HfZrCr4 (space group F222) by r²SCAN -> distance to the convex hull 112 meV atom⁻¹, atomization energy per atom 4.23 eV atom⁻¹, DOS at the Fermi level 0.47 per eV per atom, γ_bare 6.66 mJ/(mol K²), density ρ 8.18 g/cc, formation energy E_f calculated with spin–orbit coupling (SOC) 0.103 eV atom⁻¹
La₂GaAl₂Si (space group #187) by r²SCAN -> distance to the convex hull 0.0 meV atom⁻¹, atomization energy per atom 4.48 eV atom⁻¹, DOS at the Fermi level 0.41 per eV per atom, γ_bare 5.82 mJ/(mol K²), density ρ 4.98 g/cc
PtPdSb4 (space group R-3m) by PBEsol+DMFT -> Sommerfeld parameter γ 3.432 mJ/(mol K²)
Pt₇I₈Br₆ (space group #64) by r2SCAN+rVV10, harmonic -> upper-to-lower edge frequency ratio of the lowest phonon band gap (r2SCAN, 1 if no gap) 1.65, zero-point energy E_ZP from r2SCAN phonons 22.0 meV atom⁻¹, vibrational entropy S_vib at 298 K (r2SCAN) 918 J/(mol K)
HfRuPt2 (space group P4/mmm) by r²SCAN -> distance to the convex hull 35 meV atom⁻¹, atomization energy per atom 6.88 eV atom⁻¹, DOS at the Fermi level 0.59 per eV per atom, γ_bare 5.56 mJ/(mol K²), density ρ 17.8 g/cc, formation energy E_f calculated with spin–orbit coupling (SOC) -0.869 eV atom⁻¹
LaScMn2Si2C (space group Cm) by r²SCAN -> distance to the convex hull 110 meV atom⁻¹, atomization energy per atom 5.00 eV atom⁻¹, DOS at the Fermi level 0.37 per eV per atom, γ_bare 6.09 mJ/(mol K²), density ρ 5.11 g/cc
CaRh₂GaGe (space group #129) by r²SCAN -> distance to the convex hull 0.0 meV atom⁻¹, atomization energy per atom 4.76 eV atom⁻¹, DOS at the Fermi level 0.39 per eV per atom, γ_bare 4.60 mJ/(mol K²), density ρ 7.25 g/cc
Ga₂AlN₃ (space group #44) by r2SCAN, harmonic, at constant volume -> lattice specific heat at 298 K in the harmonic approximation (r2SCAN) 99.6 J/(mol K)
TaNi₃ (space group #194) by PBEsol+DMFT -> Sommerfeld parameter γ 6.692 mJ/(mol K²)
Ag7ScF12 (space group R-3) by r²SCAN -> heat capacity at 50 K and constant volume 180 J/(mol K), heat capacity at 100 K and constant volume 318 J/(mol K), heat capacity at 200 K and constant volume 426 J/(mol K), heat capacity at 298 K and constant volume 462 J/(mol K), heat capacity at 600 K and constant volume 488 J/(mol K), heat capacity at 1000 K and constant volume 496 J/(mol K)
ZrPdPtAl (space group #216) by r²SCAN -> distance to the convex hull 88 meV atom⁻¹, atomization energy per atom 5.74 eV atom⁻¹, DOS at the Fermi level 0.57 per eV per atom, γ_bare 5.36 mJ/(mol K²), density ρ 10.47 g/cc, formation energy E_f calculated with spin–orbit coupling (SOC) -0.968 eV atom⁻¹
Hf₃MnIr₂ (space group #123) by PBEsol+DMFT -> Sommerfeld parameter γ 5.868 mJ/(mol K²)
La₂IrAu₃Al₄ (space group #115) by r²SCAN -> distance to the convex hull 45 meV atom⁻¹, atomization energy per atom 4.79 eV atom⁻¹, DOS at the Fermi level 0.52 per eV per atom, γ_bare 12.2 mJ/(mol K²), density ρ 9.59 g/cc, formation energy E_f calculated with spin–orbit coupling (SOC) -0.858 eV atom⁻¹
Ca2Zn4GaGe3 (space group P-4m2) by r²SCAN -> distance to the convex hull 2 meV atom⁻¹, atomization energy per atom 2.86 eV atom⁻¹, DOS at the Fermi level 0.18 per eV per atom, γ_bare 4.3 mJ/(mol K²), density ρ 5.53 g/cc
WRu₅, (10-10) film, thickness ≈ 8 Å, indexed as {11-20} in the underlying hexagonal cell by PBEsol+DMFT -> Sommerfeld parameter γ 24.870 mJ/(mol K²)
SrNiAgGe₂ (space group #119) by r²SCAN -> distance to the convex hull 107 meV atom⁻¹, atomization energy per atom 3.76 eV atom⁻¹, DOS at the Fermi level 0.56 per eV per atom, γ_bare 6.60 mJ/(mol K²), density ρ 6.81 g/cc
Ca2Pt3O8 (space group R-3m) by r²SCAN -> phonon contribution to the entropy (T = 50 K) 16 J/(mol K), phonon contribution to the entropy (T = 100 K) 53 J/(mol K), phonon contribution to the entropy (T = 200 K) 144 J/(mol K), phonon contribution to the entropy (T = 298 K) 229 J/(mol K), phonon contribution to the entropy (T = 600 K) 420 J/(mol K), phonon contribution to the entropy (T = 1000 K) 577 J/(mol K)
Ti4CoPd (space group P4/mmm) by PBEsol+DMFT -> Sommerfeld parameter γ 18.018 mJ/(mol K²)
Mo2Rh6Pt (space group C2/m) by r²SCAN -> distance to the convex hull 58 meV atom⁻¹, atomization energy per atom 5.71 eV atom⁻¹, DOS at the Fermi level 0.89 per eV per atom, γ_bare 18.90 mJ/(mol K²), density ρ 13.05 g/cc, formation energy E_f calculated with spin–orbit coupling (SOC) -0.197 eV atom⁻¹
V2RhC (space group P63/mmc), (11-20) surface, 5.7 Å film by PBEsol+DMFT -> Sommerfeld parameter γ 13.512 mJ/(mol K²)
CaSnI₄ (space group #12) by r2SCAN+rVV10 -> phonon contribution to the entropy (T = 50 K) 72.6 J/(mol K), phonon contribution to the entropy (T = 100 K) 151.2 J/(mol K), phonon contribution to the entropy (T = 200 K) 246.6 J/(mol K), phonon contribution to the entropy (T = 298 K) 304.2 J/(mol K), phonon contribution to the entropy (T = 600 K) 408.0 J/(mol K), phonon contribution to the entropy (T = 1000 K) 484.2 J/(mol K)
a-Zr₀.₅₆B₀.₂₅Ir₀.₁₄Si₀.₀₅ by r²SCAN (remark: a learned potential made the glass) -> DOS at the Fermi level 0.63 per eV per atom, bare band specific-heat coefficient γ_b 1.8 ×10⁻⁴ k_B/K per atom
iron diarsenide (FeAs₂) (space group #58), at p = 2 GPa by r²SCAN -> softest optical mode frequency at q = 0 (negative if unstable) 135.8 cm-1, orientation-averaged linear thermal expansion coefficient α_L(300 K) 7.181 ppm/K, Grüneisen parameter at 300 K 1.369, Cp (300 K) 67.59 J/(mol K), entropy at 298.15 K 74.28 J/(mol K); vs experiment: FeAs2 (Pnnm) at ambient pressure: heat capacity = 74.1 J/(mol K) (323 K); FeAs2 (loellingite, Pnnm) at ambient pressure: standard entropy = 80.06 J/(mol K) (298 K)
TiNb4C4 (space group C2/m) by r2SCAN, harmonic -> upper-to-lower edge frequency ratio of the lowest phonon band gap (r2SCAN, 1 if no gap) 1.52, zero-point energy E_ZP from r2SCAN phonons 73.8 meV atom⁻¹, vibrational entropy S_vib at 298 K (r2SCAN) 147.6 J/(mol K)
lithium strontium orthosilicate (Li₂SrSiO₄) (space group #152) by r²SCAN -> phonon contribution to the entropy (T = 50 K) 5.6 J/(mol K), phonon contribution to the entropy (T = 100 K) 25.6 J/(mol K), phonon contribution to the entropy (T = 200 K) 77.6 J/(mol K), phonon contribution to the entropy (T = 298 K) 127.2 J/(mol K), phonon contribution to the entropy (T = 600 K) 240.0 J/(mol K), phonon contribution to the entropy (T = 1000 K) 334.4 J/(mol K)
HfRhAu (space group #107) by r²SCAN -> distance to the convex hull 37 meV atom⁻¹, atomization energy per atom 5.82 eV atom⁻¹, DOS at the Fermi level 0.67 per eV per atom, γ_bare 4.74 mJ/(mol K²), density ρ 15.35 g/cc, formation energy E_f calculated with spin–orbit coupling (SOC) -0.762 eV atom⁻¹
SmAuSn (space group P63mc) by r²SCAN (remark: 4f levels left out) -> distance to the convex hull 34 meV atom⁻¹, DOS at the Fermi level 0.14 per eV per atom, γ_bare 0.96 mJ/(mol K²), density ρ 10.61 g/cc, formation energy E_f calculated with spin–orbit coupling (SOC) -0.935 eV atom⁻¹
Sc2NiIn (space group P4/mmm) by PBEsol+DMFT -> Sommerfeld parameter γ 5.712 mJ/(mol K²)
B19 VPt by PET-OMAD-S (machine-learned potential) -> softest optical mode frequency at q = 0 (negative if unstable) 97.13 cm-1, orientation-averaged linear thermal expansion coefficient α_L(300 K) 8.153 ppm/K, Grüneisen parameter at 300 K 2.147, Cp (300 K) 47.42 J/(mol K), entropy at 298.15 K 62.40 J/(mol K)
BaMg₂Si₂O₇ (space group #63) by r2SCAN, harmonic -> upper-to-lower edge frequency ratio of the lowest phonon band gap (r2SCAN, 1 if no gap) 1.04, zero-point energy E_ZP from r2SCAN phonons 83.3 meV atom⁻¹, vibrational entropy S_vib at 298 K (r2SCAN) 217 J/(mol K)
Sb₈Se₉ (space group #166) by r2SCAN+rVV10 -> distance to the convex hull 21 meV atom⁻¹, atomization energy per atom 2.98 eV atom⁻¹, DOS at the Fermi level 0.03 per eV per atom, γ_bare 1.0 mJ/(mol K²), density ρ 5.92 g/cc, formation energy E_f calculated with spin–orbit coupling (SOC) -0.227 eV atom⁻¹
Ru₂Co₂Cu (space group #107) by PBEsol+DMFT -> Sommerfeld parameter γ 23.255 mJ/(mol K²)